First-principles data

compound	symmetry	theory	remark	result
Hf$_2$OsRe$_2$W	P4/mmm	r2SCAN	-	total spin moment per formula unit 0.00 μB
B$_4$C$_2$MgN$_2$	Pmc2$_1$	r2SCAN	-	magnetic moment per formula unit 0.00 μB
LuO$_2$Rb	R-3m	r2SCAN	-	magnetic moment per formula unit 0.00 μB
Pt$_5$ScSi	P4/mmm	r2SCAN	-	magnetic moment per formula unit 0.00 μB
CoRhTaZn	F-43m	MN12-SX	other calculations of this phase find no net moment	total magnetic moment per formula unit 1.0 μB
AlNbO$_6$Sr$_2$	Fm-3m	r²SCAN+rVV10	-	net magnetic moment 0.00 μB/formula unit
HfS$_2$	P4$_2$/mnm	r²SCAN+rVV10	-	net magnetic moment 0.00 μB/formula unit
B$_4$CdNbTi$_2$	P3m1	r2SCAN	-	magnetic moment 0.00 μB/formula unit
rock-salt AsLa	-	r2SCAN	-	total spin moment per formula unit 0.00 μB
Eu2H5	I41/amd	r2SCAN	-	magnetic moment 13.00 μB/formula unit
BaLi$_4$N$_2$	Pmmm	r2SCAN	-	net moment 0.00 μB/formula unit
cubic double perovskite Ba$_2$HoO$_6$Ta	-	HSE06	4f moments left out	net magnetic moment 0.00 μB per formula unit
Nb$_4$NiTl$_2$W$_2$	I4/mmm	r2SCAN	-	net magnetic moment 0.00 μB/formula unit
VPt8	I4/mmm	r²SCAN+rVV10	the magnetic order is undecided	magnetic moment per formula unit 0.11 μB
MgNb$_2$Ti	P4/nmm	r2SCAN	the magnetic order is undecided	magnetic moment per formula unit 0.1 μB
AgCoS$_2$	I-42d	r2SCAN	-	magnetic moment 0.00 μB per formula unit
CoGaMn	I4mm	r2SCAN	-	total magnetic moment per formula unit 5.00 μ_B
Al7Cr8Sb8PoO48	Cmm2	r²SCAN+U	the magnetic order is undecided	total spin moment 17.00 μB per formula unit
Cu$_2$Ge$_4$O$_{13}$Sc$_2$	P2$_1$/m	r²SCAN+U	-	total magnetic moment per formula unit 0.00 μ_B
Al$_2$CrFe$_5$	I4/mmm	r2SCAN	doubtful: it relaxed to a cell whose proportions differ from the given one's by over 8%	magnetic moment 12.15 μB/formula unit
Mo$_2$Se$_4$Tc	P-1	r²SCAN+rVV10	-	total spin moment 0.00 μB per formula unit
MnNa$_2$O$_6$Si$_2$	Pnnm	r²SCAN+U	-	net magnetic moment 0.00 μB per formula unit
NiO$_5$SiTi	Pnma	r2SCAN	-	total magnetic moment per formula unit 0.00 μB
Sm-Pd-Ga compound SmPdGa3	#119	r2SCAN	4f moments left out	magnetic moment 0.00 μB/formula unit
stannite CdCu$_2$SiTe$_4$	I-42m	r2SCAN	-	magnetic moment 0.00 μB/formula unit
Co$_{15}$Ni$_2$Pd	P-62m	r2SCAN	-	magnetic moment 28.53 μB/formula unit
Cl$_4$Na$_2$Ni	I4$_1$/amd	PBEsol	another spin order may be lower	magnetic moment per formula unit 2.00 μB
Pt$_3$S$_4$Se$_4$V	Pm	r²SCAN-L	another spin order may be lower	total magnetic moment 1.00 μB/formula unit
Ti4O3F9	C2	r²SCAN+U	-	net moment 1.00 μB/formula unit
Sr2Co2O5	P4/nbm	r²SCAN+U	-	total magnetic moment per formula unit 0.00 μB
CdGa$_2$GeSb$_4$	I-4	r²SCAN+rVV10	-	net magnetic moment 0.00 μB/formula unit
KMn$_2$N$_2$	I4/mmm	r2SCAN	the magnetic order is undecided	total spin moment 0.00 μB/formula unit